First-principles data

When NbMnYO$_6$ (Cm, #8) is calculated with r2SCAN meta-GGA, the net magnetic moment is 0.00 μB/formula unit.

When NiCo$_5$Ru (Cm, #8) is calculated with DFT (PBE) (remark: another spin order may be lower), the magnetic moment per formula unit is 8.65 μB.

When Al$_4$Hf$_3$C$_6$ (R$\bar{3}$m, #166) is calculated with r2SCAN meta-GGA, the magnetic moment is 0.00 μB per formula unit.

When Zr$_2$MgTbNaB$_5$ (P$\bar{3}$m1, #164) is calculated with r2SCAN+rVV10 (remark: 4f moments left out), the magnetic moment is 0.00 μB per formula unit.

When trigonal FeWS3Se (P3m1, trigonal) is calculated with DFT-LDA (remark: another spin order may be lower), the net magnetic moment is 1.65 μB/formula unit.

When RuTiSr$_2$O$_6$ (I4/m, #87) is calculated with r2SCAN meta-GGA, the magnetic moment is 2.0 μB per formula unit.

When PtCo$_3$ (Pmmn, #59) is calculated with MS-B86bl, the total magnetic moment per formula unit is 5.79 μB.

We ran r2SCAN meta-GGA on HfZnF$_6$ (C2/m, #12) and found that its magnetic moment is 0.00 μB/formula unit.